HSE06 predicts that rhombohedral Ir₂CoZn (R3m) has a net magnetic moment of 2.17 μB per formula unit.
r²SCAN predicts that tetragonal Fe₂RhAl₃ (P4/mmm) has a magnetic moment of 0.00 μB per formula unit.
PBEsol predicts that hexagonal ScS (scandium monosulphide) (P6₃/mmc) has a net moment of 0.00 μB/formula unit.
r2SCAN+U gives monoclinic Rb₂Mn₂HF₅ (Cm) a magnetic moment of 0.00 μB/formula unit.
PBEsol gives monoclinic Ca₄FeMn₂C₅ (C2/m) (remark: another spin order may be lower) a net moment of 6.00 μB per formula unit.
PBE+U predicts that Gd3WO6Br3 (P63/m) (remark: another spin order may be lower) has a total spin moment of 21.01 μB per formula unit.
r2SCAN+rVV10 predicts that Pd2Au2MoTe5 (P-3) has a net magnetic moment of 0.00 μB/formula unit.
r2SCAN+rVV10 gives rhombohedral RbLiSn₂Te₃ (R3m) a magnetic moment per formula unit of 0.00 μB.
r²SCAN predicts that tetragonal WBe₈Sn₃Si₄P₁₆ (I4̄) (remark: the magnetic order is undecided) has a net magnetic moment of 2.00 μB/formula unit.
r2SCAN+U gives Li2MnTiO4 (C2) a net magnetic moment of 0.00 μB/formula unit.
PBE+U gives orthorhombic KMnTa₂O₇ (Pmc2₁) (remark: another spin order may be lower) a magnetic moment of 4.00 μB/formula unit.
r²SCAN gives cubic YFe₄Co₃O₁₂ (Im3̄) (remark: another spin order may be lower) a total spin moment per formula unit of 3.94 μB.
vdW-DF2 predicts that tetragonal Fe₂PbSi (P4/mmm) (remark: another spin order may be lower) has a net magnetic moment per formula unit of 3.50 μB.
r²SCAN predicts that CoMn2Te4 (Fd-3m) has a total spin moment of 5.20 μB/formula unit.
r²SCAN predicts that trigonal Sr₂MnZnO₂S₂ (P3m1) (remark: other calculations of this phase find no net moment) has a magnetic moment of 5.00 μB per formula unit.
r²SCAN gives orthorhombic MgNi₅ (Cmmm) a magnetic moment of 2.77 μB/formula unit.
r²SCAN gives orthorhombic Mg₃HfNi₈Ga₄ (Pmmm) a total magnetic moment of 0.00 μB per formula unit.
r2SCAN+rVV10 predicts that monoclinic Mg₂WSe₅ (Pc) has a total spin moment of 0.00 μB/formula unit.
r²SCAN gives tetragonal Zr₄Cu₃As₈ (P4̄2m) a total magnetic moment of 0.00 μB per formula unit.
r2SCAN+rVV10 predicts that orthorhombic Ba₂Ga₂GeP₂N₈ (Pmn2₁) has a magnetic moment per formula unit of 0.00 μB.
r²SCAN predicts that La3Cu2In (P4/mmm) has a total magnetic moment per formula unit of 0.50 μB.
B3LYP gives Cr2(SO4)3 (R-3) (remark: in its own antiferromagnetic order) a magnetic moment per formula unit of 0.00 μB.
r²SCAN predicts that orthorhombic VCoB₂ (Pnma) has a total spin moment of 0.00 μB per formula unit.
r2SCAN+rVV10 predicts that HfBBr (R3m) has a magnetic moment of 0.00 μB/formula unit.